C12H16F6N2O4V2 (space group P-1) by r2SCAN+rVV10 → principal EFG component V_zz at the N site 2.05 ×10²¹ V/m², EFG asymmetry parameter η at the N site 0.39, magnitude of e²qQ/h at the N site 1.02 MHz, position of the highest-frequency peak in the nitrogen NQR spectrum 0.862 MHz, principal EFG component V_zz at the V site -3.14 ×10²¹ V/m², EFG asymmetry parameter η at the V site 0.19
AlCrTa (space group Imma) by DFT-r2SCAN → principal EFG component V_zz at the Ta site 4.35 ×10²¹ V/m², EFG asymmetry parameter η at the Ta site 0.68, magnitude of e²qQ/h at the Ta site 334 MHz, position of the highest-frequency peak in the tantalum NQR spectrum 68.0 MHz, principal EFG component V_zz at the Cr site 1.92 ×10²¹ V/m², EFG asymmetry parameter η at the Cr site 0.05
TlNaBr2 (space group R-3m) by r2SCAN+rVV10 → principal EFG component V_zz at the Br site 2.02 ×10²¹ V/m², EFG asymmetry parameter η at the Br site 0.00, magnitude of e²qQ/h at the Br site 15.1 MHz, position of the highest-frequency peak in the bromine NQR spectrum 7.56 MHz
ZrSbS4 (space group C2/m) by r2SCAN+rVV10 → principal EFG component V_zz at the Zr site 1.74 ×10²¹ V/m², EFG asymmetry parameter η at the Zr site 0.46, magnitude of e²qQ/h at the Zr site 7.40 MHz, position of the highest-frequency peak in the zirconium NQR spectrum 2.14 MHz, principal EFG component V_zz at the Sb site 3.17 ×10²¹ V/m², EFG asymmetry parameter η at the Sb site 0.39
ZnAuBa3 (space group P21/m) by DFT-r2SCAN → principal EFG component V_zz at the Zn site -4.25 ×10²¹ V/m², EFG asymmetry parameter η at the Zn site 0.99, magnitude of e²qQ/h at the Zn site 12.5 MHz, position of the highest-frequency peak in the zinc NQR spectrum 3.32 MHz
Ca2Pt3Sb (space group R-3m) by DFT-r2SCAN → principal EFG component V_zz at the Ca site -0.65 ×10²¹ V/m², EFG asymmetry parameter η at the Ca site 0.00, magnitude of e²qQ/h at the Ca site 0.645 MHz, position of the highest-frequency peak in the calcium NQR spectrum 0.138 MHz, principal EFG component V_zz at the Sb site 10.8 ×10²¹ V/m², EFG asymmetry parameter η at the Sb site 0.00
Fe5Ta2SiB2 (space group P4/mbm) by DFT-r2SCAN → principal EFG component V_zz at the Ta site 18.4 ×10²¹ V/m², EFG asymmetry parameter η at the Ta site 0.02, magnitude of e²qQ/h at the Ta site 1412 MHz, position of the highest-frequency peak in the tantalum NQR spectrum 302 MHz, principal EFG component V_zz at the Si site 1.82 ×10²¹ V/m², EFG asymmetry parameter η at the Si site 0.00
VZnMg6O8 (space group P4/mmm) by r2SCAN+U → principal EFG component V_zz at the Zn site -0.096 ×10²¹ V/m², EFG asymmetry parameter η at the Zn site 0.00, magnitude of e²qQ/h at the Zn site 0.283 MHz, position of the highest-frequency peak in the zinc NQR spectrum 0.085 MHz, principal EFG component V_zz at the V site 0.65 ×10²¹ V/m², EFG asymmetry parameter η at the V site 0.00
TlHCl2 (space group I4/mcm) by r2SCAN+rVV10 → principal EFG component V_zz at the Tl site 1.13 ×10²¹ V/m², EFG asymmetry parameter η at the Tl site 0.00, principal EFG component V_zz at the H site 0.57 ×10²¹ V/m², EFG asymmetry parameter η at the H site 0.03, magnitude of e²qQ/h at the H site 0.040 MHz, position of the highest-frequency peak in the hydrogen NQR spectrum 0.030 MHz
CoFe2Si (space group Pmmm) by DFT-r2SCAN → principal EFG component V_zz at the Co site 3.06 ×10²¹ V/m², EFG asymmetry parameter η at the Co site 0.54, magnitude of e²qQ/h at the Co site 31.0 MHz, position of the highest-frequency peak in the cobalt NQR spectrum 6.44 MHz, principal EFG component V_zz at the Si site 1.78 ×10²¹ V/m², EFG asymmetry parameter η at the Si site 0.68
AgRbCsP (space group P21/m) by r2SCAN+rVV10 → principal EFG component V_zz at the Cs site -7.87 ×10²¹ V/m², EFG asymmetry parameter η at the Cs site 0.38, magnitude of e²qQ/h at the Cs site 0.653 MHz, position of the highest-frequency peak in the cesium NQR spectrum 0.138 MHz, principal EFG component V_zz at the Rb site -2.81 ×10²¹ V/m², EFG asymmetry parameter η at the Rb site 0.31
PtHfY (space group P4/nmm) by DFT-r2SCAN → principal EFG component V_zz at the Y site -2.63 ×10²¹ V/m², EFG asymmetry parameter η at the Y site 0.00, EFG asymmetry parameter η at the Hf site 0.00
Ca2NiCoN2 (space group P42/mnm) by DFT-r2SCAN → principal EFG component V_zz at the Ca site -2.53 ×10²¹ V/m², EFG asymmetry parameter η at the Ca site 0.00, magnitude of e²qQ/h at the Ca site 2.50 MHz, position of the highest-frequency peak in the calcium NQR spectrum 0.535 MHz, principal EFG component V_zz at the Ni site -3.12 ×10²¹ V/m², EFG asymmetry parameter η at the Ni site 0.35
TiCr2LiSe6 (space group P-3m1) by r2SCAN+rVV10 → principal EFG component V_zz at the Li site -0.02 ×10²¹ V/m², principal EFG component V_zz at the Cr site -0.13 ×10²¹ V/m², EFG asymmetry parameter η at the Cr site 0.00, magnitude of e²qQ/h at the Cr site 0.486 MHz, position of the highest-frequency peak in the chromium NQR spectrum 0.243 MHz, principal EFG component V_zz at the Ti site -1.71 ×10²¹ V/m²
Sr3Cu2Si3 (space group Cmcm) by DFT-r2SCAN → principal EFG component V_zz at the Cu site 7.47 ×10²¹ V/m², EFG asymmetry parameter η at the Cu site 0.43, magnitude of e²qQ/h at the Cu site 39.7 MHz, position of the highest-frequency peak in the copper NQR spectrum 20.5 MHz
CoPb2TeO6 (space group R-3) by r2SCAN+U → principal EFG component V_zz at the Te site 0.191 ×10²¹ V/m², EFG asymmetry parameter η at the Te site 0.72, principal EFG component V_zz at the O site 11.2 ×10²¹ V/m², EFG asymmetry parameter η at the O site 0.03, magnitude of e²qQ/h at the O site 6.92 MHz, position of the highest-frequency peak in the oxygen NQR spectrum 2.08 MHz